DFT results

compound; symmetry; method; remark; result
Bi2Ti2K2O; I4/mmm, No. 139; DFT-r2SCAN; -; cell volume (14 atoms) 351.7 Å³
Mo5Nb3; C2, No. 5; PET-OMAD-S (machine-learned potential); -; cell volume (Z = 2) 256.9 Å³
Zn3MgTe4; Pmn21, No. 31; r2SCAN+rVV10; -; "cell volume 471.8 Å³; number of formula units Z 2"
wurtzite InAs; -; MS2; -; "cell volume 113.2 Å³; number of atoms in the cell 4"
AlLa3O6; Cmc21, No. 36; r2SCANh; -; "cell volume 619.6 Å³; number of formula units Z 4"
B2 CoHf; Pm-3m, No. 221; DFT-PBEsol; -; "cell volume 30.04 Å³; number of atoms in the cell 2"
Au3PdNi8; P-6m2, No. 187; DFT-PBEsol; -; "cell volume (Z = 1) 152.4 Å³; volume per atom 12.70 Å³"
SnS2; P21, No. 4; DFT-HSE06; -; "cell volume (Z = 4) 369.6 Å³; volume per atom 30.80 Å³"
TlCs2SbO4; I-4, No. 82; r2SCAN+rVV10; -; "cell volume 379.4 Å³; number of formula units Z 2"
USi; Pnma, No. 62; DFT-r2SCAN; -; "cell volume (Z = 4) 147.7 Å³; volume per atom 18.46 Å³"
GaCuI4; I-4, No. 82; DFT-PBEsol; -; "cell volume 425.6 Å³; number of formula units Z 2"
TiScSb; Pnma, No. 62; r2SCAN+rVV10; -; "cell volume 251.6 Å³; number of formula units Z 4; volume per atom 20.97 Å³"
AgBa3HBrF3; Imm2, No. 44; DFT-r2SCAN; -; cell volume (18 atoms) 430.4 Å³
V2SiO5; I41/amd, No. 141; DFT-r2SCAN; -; "cell volume (Z = 4) 357.1 Å³; volume per atom 11.16 Å³"
Cs2CdHgCl6; Fm-3m; DFT-PBEsol; -; "cell volume 1154 Å³; number of formula units Z 4"
Dy5SiS5; Cm, No. 8; DFT-r2SCAN; -; "cell volume 521.6 Å³; number of formula units Z 2; volume per atom 23.71 Å³"
Sn3Ge4SeTe6; Cm, No. 8; PET-MAD-S 1.6 (machine-learned potential); -; "cell volume 827.3 Å³; number of atoms in the cell 28"
In4SbAs3; P-43m; RPBE; -; "cell volume 263.5 Å³; number of formula units Z 1"
Ti3Co5Al2; P4/mmm; DFT-r2SCAN; doubtful; "cell volume 125.7 Å³; number of atoms in the cell 10"
cubic AlLaO3; Pm-3m; DFT-r2SCAN; -; "cell volume 54.31 Å³; number of atoms in the cell 5; volume per atom 10.86 Å³"
CuZrF6·4H2O; P21/c, No. 14; r2SCAN+rVV10; -; "cell volume 390.0 Å³; number of formula units Z 2"
Zr2Te3F2; P-1, No. 2; r2SCAN+rVV10; -; "cell volume 1412 Å³; number of atoms in the cell 56"
TiNi2Sn; Fm-3m; DFT (LDA); -; "cell volume 212.9 Å³; number of formula units Z 4"
MnGeP2 chalcopyrite; -; HSE06+D3; D3 may have made this false; "cell volume 323.8 Å³; number of formula units Z 4"
Al6Sr4O12Se; I-43m, No. 217; r2SCAN+rVV10; -; cell volume (Z = 2) 803.6 Å³
GeMoSe5; P1, No. 1; r2SCAN+rVV10; -; "cell volume 752.9 Å³; number of formula units Z 4; volume per atom 26.89 Å³"
GaAlO3; R3c, No. 161; DFT-PBEsol; -; cell volume (hexagonal axes, Z = 6) 273.9 Å³
InSb; Pmmn, No. 59; PET-OMat-S (machine-learned potential); -; "cell volume 114.5 Å³; number of atoms in the cell 4; volume per atom 28.62 Å³"
AlGaB2N4; Cm, No. 8; DFT-PBEsol; -; "cell volume 132.2 Å³; number of formula units Z 2"
CoPSe; Fdd2, No. 43; DFT-PBEsol; -; "cell volume 693.6 Å³; number of formula units Z 16"
BiNbLi2O6; R3, No. 146; DFT-PBE; -; "cell volume (hexagonal axes) 375.1 Å³; number of atoms in the cell 30"
1T-TiSe2; -; r2SCAN+D4; -; "cell volume 66.99 Å³; number of formula units Z 1"